Calculated properties

Calculations on zinc-blende gallium monoarsenide [#216] ((001)-plane biaxial strain: +1.5%) with PBEsol yield a polycrystalline P-wave velocity of 4.816 km/s, a S-wave velocity of the polycrystalline material of 2.843 km/s and a Debye temperature (elastic) of 329.5 K. Experiment gives unstrained GaAs (F-43m) a longitudinal speed of sound of 5.24 km/s, a transverse speed of sound of 3.35 km/s (300 K) and a Debye temperature of 362 K (273.2 K, calorimetric).